Computed values

hybrid DFT (HSE06) predicts that In7Sb3Te6 (F222) has a volume of the unit cell (64 atoms) of 2351 Å³.